Simulation summary

| crystal | symmetry | functional | remark | result |
|---|---|---|---|---|
| CdZn₁₅Ge₁₆As₈P₂₄ | P1 | r2SCANh | - | magnetic moment per formula unit 0.00 μB |
| Ca₃PdN | Pmma | r²SCAN | - | total magnetic moment per formula unit 0.44 μB |
| FeNiCu2 | I-4m2 | r2SCAN+SOC | another spin order may be lower | magnetic moment per formula unit 3.85 μB |
| SrNi2TeO6 | R3 | r2SCAN+U | - | magnetic moment per formula unit 0.00 μB |
| BaLaCuTiO₆ | P4/mmm | r2SCANh | - | magnetic moment 0.00 μB per formula unit |
| Fe₇Rh₉ | Pm3̄m | r²SCAN | - | total magnetic moment per formula unit 33.17 μB |
| MnCo3Ni | Cm | GGA-PBEsol | doubtful; another spin order may be lower | magnetic moment per formula unit 2.2 μB |
| Co₂Pt₃ | P3̄m1 | r²SCAN | - | net magnetic moment 0.00 μB per formula unit |